Calculated properties

Formula  Symmetry  Functional  Computed Eg (direct) [eV]
Rb2HfCl6  R-3  hybrid DFT (HSE06)  5.548